{"compound": "rhombohedral Nb8CuNi3In12 intermetallic", "space_group": "R-3m", "method": "PET-OMat-S (machine-learned potential)", "formation energy [eV/atom]": 0.14}
{"compound": "MoC3OS2Cl7", "space_group": "Pc", "method": "r2SCAN+U+rVV10 shifted to the HSE06 gap", "refractive index at long wavelengths": 2.02, "electronic permittivity": 4.09, "refractive index at 589 nm": 2.14, "birefringence at long wavelengths": 0.364, "birefringence at 589 nm": 0.486, "onset of direct absorption at 1 per μm [eV]": 2.54}
{"compound": "Y3CuGeSe7", "space_group": "P63", "system": "Zr on Y's site, in the growth that favours it most", "method": "r2SCAN with HSE06 band edges", "formation energy with Fermi level in mid gap [eV]": 0.86}
{"compound": "orthorhombic calcium copper phosphide (Ca2Cu3P4)", "space_group": "Ibam", "method": "r2SCAN", "elastic constant (C44) [GPa]": 69.2, "elastic constant (C55) [GPa]": 69.9, "elastic constant (C66) [GPa]": 59.7}
{"compound": "tetragonal Hg2BrCl", "space_group": "I4mm", "method": "r2SCAN+rVV10", "formation energy [eV/atom]": -0.61}
{"compound": "monoclinic Pd3CuIn intermetallic", "space_group": "C2/c", "method": "r2SCAN+SOC", "density of states within about 0.4 eV of the Fermi level [states/eV per atom]": 0.378}
{"compound": "NiPd3Si4", "space_group": "P21/m", "system": "(012) surface", "method": "the study of adsorption in HSE06 (starting from r2SCAN's structures)", "adsorption energy of CO by HSE06 [eV]": -0.69}
{"compound": "zincblende SiGe", "system": "B-H pair (B_Ge–H_i), atomically ordered alloy", "method": "HSE06", "metastable transition level above valence band (-1/-2) [eV]": 0.76, "metastable transition level below conduction band (-1/-2) [eV]": 0.34}
{"compound": "orthorhombic barium samarium zinc oxide (BaSm2ZnO5)", "space_group": "Pnma", "method": "r2SCANh", "static dielectric constant": 20.9, "experiment": "static permittivity = 19.5 (ceramic, microwave frequency)"}
{"compound": "CsCl-type ZnPr", "method": "r2SCAN", "states at the Fermi level [per eV per atom]": 1.03}
{"compound": "Hf4InC2P", "space_group": "P-6m2", "method": "r2SCAN", "resistivity times mean free path along worst axis [×10⁻¹⁶ Ω m²]": 90.0}
{"compound": "tetragonal cadmium beryllium oxide (CdBeO2)", "space_group": "I-42d", "system": "600 K", "method": "r2SCAN", "frequency below which heat is carried in 100 nm grains (50%) [cm-1]": 86, "frequency below which heat is carried in 100 nm grains (90%) [cm-1]": 478}
{"compound": "trigonal Ca3TeS2", "space_group": "P-3m1", "method": "HSE06 + spin-orbit coupling", "undoped conductivity over relaxation time (a, 900 K) [×10¹⁸ per Ω m s]": 0.00019, "undoped conductivity over relaxation time (c, 900 K) [×10¹⁸ per Ω m s]": 0.00010}
{"compound": "monoclinic Ca2Cu2Sn intermetallic", "space_group": "C2/c", "method": "OFR2", "remark": "doubtful: it includes the strain energy of another functional's geometry", "formation energy [eV/atom]": -0.37}
{"compound": "cubic Bi4Ca12N3S", "space_group": "Im-3m", "method": "r2SCAN+rVV10", "absorption of a small sphere in water (400 to 700 nm) [μm²/μm³]": 6.2, "absorption of a small sphere in water (700 to 1350 nm) [μm²/μm³]": 3.0}
{"compound": "trigonal Zn4Cd2SeTe5", "space_group": "P3m1", "method": "Stillinger-Weber (force field)", "elastic constant C44 [GPa]": 20.43, "Poisson's ratio (Hill average)": 0.315, "longitudinal speed of sound in a polycrystal [km/s]": 3.737, "transverse speed of sound in a polycrystal [km/s]": 1.941, "elastic Debye temperature [K]": 210.3}
{"compound": "CuAl3As2Se2", "space_group": "P-4m2", "method": "r2SCAN", "elastic constant (C11) [GPa]": 135, "elastic constant (C12) [GPa]": 31.5, "elastic constant (C13) [GPa]": 56.6, "elastic constant (C33) [GPa]": 104, "elastic constant (C44) [GPa]": 47.0, "elastic constant (C66) [GPa]": 24.2}
{"compound": "trigonal Mg2Pt3In intermetallic", "space_group": "P-3m1", "method": "r2SCAN", "volume [Å³/atom]": 16.3}
{"compound": "cubic actinium zinc cobalt oxide (Ac2ZnCoO6)", "space_group": "Fm-3m", "method": "r2SCAN+U", "mean electron effective mass [m_e]": 0.68}
{"compound": "orthorhombic barium ruthenium oxide (Ba2RuO3)", "space_group": "Immm", "method": "r2SCAN", "remark": "With all its spins parallel, the crystal lies 26 meV per spin above this order in r2SCAN, which is far less than in the model. So its spins don't follow the model, and none of these values can be relied on", "Curie Weiss temperature [K]": -457}
{"compound": "orthorhombic VCrO2Br2", "space_group": "Pmm2", "method": "r2SCAN+U+rVV10", "magnetisation [T]": 0.55}
{"compound": "Na2Mg2(C2O4)3·2H2O", "space_group": "P21/c", "method": "HSE06", "calculated least direct gap [eV]": 5.49, "calculated band gap with spin-orbit coupling [eV]": 5.49}
{"compound": "WS2(0001) [P63/mmc] on top of Al2O3(0001) [R-3c], lattice match 2", "method": "r2SCAN+rVV10", "work of separation [J/m²]": 0.457, "shortest distance across [Å]": 2.67, "interface dipole [eV]": -0.467}
{"compound": "Hf2IrGe2", "space_group": "C2/m", "system": "193Ir Mössbauer spectrum", "method": "r2SCAN", "isomer shift against Ir metal (Ir) [mm/s]": 0.75}
{"compound": "Sn3O4", "space_group": "P21/c", "system": "+1.5% uniaxial strain along [001], other dimensions held", "method": "r2SCAN+rVV10", "hole mass (harmonic mean over directions) [m_e]": 2.523, "energy relative to the unstrained cell [meV/atom]": 1.304, "uniaxial stress, positive in tension [GPa]": 2.094}
{"compound": "rhombohedral Eu3B2O6", "space_group": "R-3c", "system": "Be on the B site (Be_B), 1-in-8 replacement", "method": "r2SCAN", "net spin moment of the cell [μB]": 83, "largest spin moment on one atom [μB]": 6.760}
{"compound": "TiPd2", "space_group": "I4/mmm", "system": "-3% uniaxial strain along [001], other dimensions held", "method": "PBEsol", "remark": "without LO-TO splitting", "highest zone-center phonon frequency [cm-1]": 231}
{"compound": "orthorhombic scandium iridium germanide (Sc3IrGe3)", "space_group": "Pnma", "method": "r2SCAN", "states at the Fermi level [per eV per atom]": 0.45}
{"compound": "Cs3As", "space_group": "P63cm", "system": "on the r2SCAN+rVV10 structure", "method": "PBE0", "calculated least direct gap [eV]": 1.32}
{"compound": "Mn3PdO8", "space_group": "R-3m", "system": "at 600 K", "method": "r2SCAN+U+rVV10", "frequency below which heat is carried (50%) [cm-1]": 117, "frequency below which heat is carried (90%) [cm-1]": 253}
{"compound": "YRu2Ga2C", "space_group": "P4/mmm", "method": "HSE06", "lowest optical phonon at the zone centre (negative if imaginary) [cm⁻¹]": 105.4}
{"compound": "orthorhombic VRu2Zn intermetallic", "space_group": "Cmcm", "method": "r2SCAN", "nearest neighbours (V–Ru) [Å]": 2.55, "nearest neighbours (Ru–Zn) [Å]": 2.58}